Al2Si4Ta3 (C2) by r2SCAN -> unit cell volume (Z = 2) 270.8 Å³, volume per atom 15.04 Å³
La4O9Sc2 (P-3m1) by r2SCAN+D3(BJ)-ATM -> unit cell volume (Z = 1) 218.3 Å³
OSc3Zn (C2/m) by r2SCAN -> conventional cell volume (Z = 4) 355.4 Å³, volume per atom 17.77 Å³
AgHgIn2Pd4Sc8 (P2/m) by SOGGA -> volume of the conventional unit cell (16 atoms) 304.7 Å³
As2Ga4PSb (P-42m) by PBEsol -> unit cell volume 187.1 Å³, number of formula units Z 1
Cu3GaSe4Ti (P-43m) by r2SCAN -> cell volume V (Z = 1) 204.9 Å³, volume per atom 22.77 Å³
O3-sodium cobalt oxide by r2SCAN -> cell volume V (hexagonal axes) 111.3 Å³, number of formula units Z 3, volume per atom 9.274 Å³
L12 Co3Cr by r2SCAN -> cell volume V 43.41 Å³, number of formula units Z 1
CrPd2Ag (P4/mmm) by LDA -> unit-cell volume (4 atoms) 57.14 Å³, volume per atom 14.29 Å³
CoSiV (R-3m) by PBEsol -> cell volume V (hexagonal axes) 237.0 Å³, number of formula units Z 6
Ce2C3 (I-43d) by r2SCAN -> unit cell volume 593.2 Å³, number of atoms in the cell 40
Ni2PdPt (Pmmm) by EAM (force field) -> unit cell volume (4 atoms) 51.09 Å³